First-principles data

r2SCAN gives Fe3Co5 (Im-3m) a plasma energy ħω_p of 7.54 eV, a v$_F$,rms of 6.58 ×10⁵ m/s, a ρ·λ of 7.09 ×10⁻¹⁶ Ω m² and a spin polarization of the current of 61 %. r2SCAN gives CaAu$_2$Zn$_{10}$ (Fmmm) a plasma energy ħω_p of 5.83 eV, a v$_F$,rms of 8.19 ×10⁵ m/s, a ρ·λ of 12.9 ×10⁻¹⁶ Ω m², a minimum plasma energy ħω_p of 5.24 eV, a largest intraband plasma frequency of 6.50 eV and a product of resistivity and electron mean free path along the most favourable axis of 11.0 ×10⁻¹⁶ Ω m². r2SCAN predicts that Mg$_2$Ag$_7$Sn$_2$Sb (Cmmm) has a plasma energy ħω_p of 5.52 eV, a v$_F$,rms of 8.82 ×10⁵ m/s, a ρ·λ of 15.2 ×10⁻¹⁶ Ω m², a minimum plasma energy ħω_p of 4.41 eV, a largest intraband plasma frequency of 6.35 eV and a product of resistivity and electron mean free path along the most favourable axis of 11.7 ×10⁻¹⁶ Ω m². r2SCAN predicts that ZrFe$_4$Ge$_6$ (I$\bar{4}$2m) has a plasma energy ħω_p of 0.40 eV, a v$_F$,rms of 1.53 ×10⁵ m/s, a ρ·λ of 506 ×10⁻¹⁶ Ω m², a minimum plasma energy ħω_p of 0.30 eV, a largest intraband plasma frequency of 0.55 eV and a product of resistivity and electron mean free path along the most favourable axis of 296 ×10⁻¹⁶ Ω m². r2SCAN gives In$_2$Ti$_3$S$_8$ (C2/m) a plasma energy ħω_p of 0.48 eV, a v$_F$,rms of 1.72 ×10⁵ m/s, a ρ·λ of 411 ×10⁻¹⁶ Ω m², a minimum plasma energy ħω_p of 0.16 eV, a largest intraband plasma frequency of 0.70 eV and a product of resistivity and electron mean free path along the most favourable axis of 205 ×10⁻¹⁶ Ω m². r2SCAN predicts that La$_2$MgPd$_4$Si$_3$ (P$\bar{4}$m2) has a plasma energy ħω_p of 3.78 eV, a v$_F$,rms of 5.00 ×10⁵ m/s, a ρ·λ of 18.0 ×10⁻¹⁶ Ω m², a minimum plasma energy ħω_p of 2.37 eV, a largest intraband plasma frequency of 4.32 eV and a product of resistivity and electron mean free path along the most favourable axis of 14.2 ×10⁻¹⁶ Ω m². r2SCAN predicts that HfZrSbP (P-3m1) has a plasma energy ħω_p of 2.51 eV, a v$_F$,rms of 4.59 ×10⁵ m/s, a ρ·λ of 39.6 ×10⁻¹⁶ Ω m², a minimum plasma energy ħω_p of 2.25 eV, a largest intraband plasma frequency of 2.64 eV and a product of resistivity and electron mean free path along the most favourable axis of 35.5 ×10⁻¹⁶ Ω m². r2SCAN predicts that MgZn$_3$Al$_3$ (P6$_3$/m) has a plasma energy ħω_p of 7.60 eV, a v$_F$,rms of 10.3 ×10⁵ m/s, a ρ·λ of 9.38 ×10⁻¹⁶ Ω m², a minimum plasma energy ħω_p of 7.35 eV, a largest intraband plasma frequency of 8.09 eV and a product of resistivity and electron mean free path along the most favourable axis of 8.29 ×10⁻¹⁶ Ω m². r2SCAN predicts that Mg$_3$RhIn$_3$Ge$_2$ (P$\bar{6}$2m) has a plasma energy ħω_p of 4.96 eV, a v$_F$,rms of 8.11 ×10⁵ m/s, a ρ·λ of 17.1 ×10⁻¹⁶ Ω m², a minimum plasma energy ħω_p of 4.11 eV, a largest intraband plasma frequency of 6.32 eV and a product of resistivity and electron mean free path along the most favourable axis of 11.5 ×10⁻¹⁶ Ω m². r2SCAN gives Ti$_2$MnCoPt$_2$Ga$_2$ (P$\bar{4}$m2) a plasma energy ħω_p of 2.76 eV, a v$_F$,rms of 2.53 ×10⁵ m/s, a ρ·λ of 17.9 ×10⁻¹⁶ Ω m², a minimum plasma energy ħω_p of 2.73 eV, a largest intraband plasma frequency of 2.78 eV and a product of resistivity and electron mean free path along the most favourable axis of 17.7 ×10⁻¹⁶ Ω m². r2SCAN gives LaPd$_2$Ag$_3$ (P6/mmm) a plasma energy ħω_p of 3.82 eV, a v$_F$,rms of 6.33 ×10⁵ m/s, a ρ·λ of 23.2 ×10⁻¹⁶ Ω m², a minimum plasma energy ħω_p of 3.22 eV, a largest intraband plasma frequency of 4.80 eV and a product of resistivity and electron mean free path along the most favourable axis of 16.0 ×10⁻¹⁶ Ω m². r2SCAN+rVV10 predicts that Te (Pm$\bar{3}$m) has a plasma energy ħω_p of 10.93 eV, a v$_F$,rms of 16.4 ×10⁵ m/s and a ρ·λ of 6.79 ×10⁻¹⁶ Ω m².